Computed values

[DFT-HSE06] TiGe3O8 (P3121): total magnetic moment per formula unit = 0.00 μB
[DFT-HSE06] intermetallic Co₂Ag₂Ru₃ (Cm, No. 8) (remark: doubtful: it relaxed to a cell whose proportions differ from the given one's by over 8%; another spin order may be lower): magnetic moment = 9.36 μB per formula unit
[r2SCAN+rVV10] AsGaGeInLi (R3m, No. 160): net moment per formula unit = 0.00 μB
[r2SCAN+rVV10] intermetallic ScCo₂ (P6₃/mmc, No. 194): magnetic moment = 2.50 μB per formula unit
[r2SCAN+rVV10] Ag₂CdGeSe₄ (Pmn2₁, No. 31): magnetic moment per formula unit = 0.00 μB
[r2SCAN+rVV10] Cs₃Sb (cesium antimonide) (P6₃/m, No. 176): magnetic moment = 0.00 μB/formula unit
[DFT-PBEsol] intermetallic RuCo₅ (Cmmm, No. 65) (remark: another spin order may be lower): magnetic moment = 6.20 μB per formula unit
[DFT-r2SCAN] RhRu2O6 (P42/mnm): net magnetic moment = 0.00 μB per formula unit
[DFT-r2SCAN] Zr3Cu4Si6 (I4/mmm): magnetic moment per formula unit = 0.00 μB
[PBE+U] NaBa₂Mn₃O₆ (sodium barium manganese oxide) (Fmmm, No. 69) (remark: another spin order may be lower): magnetic moment = 10.00 μB/formula unit
[DFT-r2SCAN] GeNaSbTe₃ (P3m1, No. 156): magnetic moment = 0.00 μB/formula unit
[r2SCAN+D4] NbVO₅ (niobium vanadium oxide) (Pmn2₁, No. 31): net moment = 0.00 μB/formula unit
[DFT-r2SCAN] V8Al3 (C2/m): net moment = 0.00 μB/formula unit
[DFT-PBEsol] Mn₂OS (R-3m, No. 166): net moment per formula unit = 0.00 μB
[r2SCAN+U] Nd₂CoMnO₆ (neodymium cobalt manganese oxide) (C2/m, No. 12) (remark: 4f moments left out): total spin moment = 6.0 μB per formula unit
[DFT-HSE06] ILaO₂Pb (Cmcm, No. 63): total magnetic moment = 0.00 μB per formula unit
[DFT-r2SCAN] intermetallic YTh₅ (P-3m1, No. 164) (remark: the magnetic order is undecided): magnetic moment = 0.03 μB/formula unit
[DFT-r2SCAN] GaSi₂ (gallium silicide) (P-1, No. 2): total magnetization = 0.00 μB per formula unit
[r2SCAN+U] U₈O₁₉ (uranium oxide) (P6₃/mcm, No. 193): magnetic moment = 0.00 μB per formula unit
[r2SCAN+rVV10] Na₂PdCl₆ (sodium palladium chloride) (Fm-3m, No. 225): magnetic moment per formula unit = 0.00 μB
[DFT-PBEsol] Gd3AsO7 (C2221) (remark: another spin order may be lower): net moment per formula unit = 21.00 μB
[DFT-PBE] Ba₂AlVSe₆ (barium aluminum vanadium selenide) (P4/mmm, No. 123) (remark: another spin order may be lower): magnetic moment = 0.67 μB/formula unit
[DFT-r2SCAN] Au₂GeMoO₆ (C222₁, No. 20): total spin moment = 0.00 μB per formula unit
[DFT-r2SCAN] LaVSn₂O₇ (lanthanum vanadium tin oxide) (Cmme, No. 67): net magnetisation per formula unit = 0.00 μB
[DFT-r2SCAN] Ti₄FeSb₂ (titanium iron antimonide) (I4/mcm, No. 140): total magnetic moment = 0.00 μB/formula unit
[DFT-r2SCAN] Mo₂IrB₂ (molybdenum iridium boride) (Pnnm, No. 58): net magnetisation per formula unit = 0.00 μB
[DFT-r2SCAN] Cs₂H₂O₄Si (P-1, No. 2): total spin moment per formula unit = 0.00 μB
[DFT-r2SCAN] LiHo₂O₃ (lithium holmium oxide) (Immm, No. 71) (remark: 4f moments left out): total spin moment = 0.00 μB per formula unit
[DFT-r2SCAN] LiAgCrF₆ (lithium silver chromium fluoride) (P-31c, No. 163) (remark: another spin order may be lower): total magnetic moment = 2.00 μB per formula unit
[DFT-r2SCAN] Fe6PtPdIr2 (P4mm) (remark: not the ground state; doubtful: it relaxed to a cell whose proportions differ from the given one's by over 8%): magnetic moment = 21.14 μB/formula unit
[DFT-r2SCAN] CoCr₂Se₄ (cobalt chromium selenide) (Fd-3m, No. 227): total magnetization = 3.00 μB per formula unit
[r2SCAN+D3(BJ)] MnS₂ (manganese sulfide) (Fmm2, No. 42) (remark: another spin order may be lower): magnetic moment = 3.0 μB per formula unit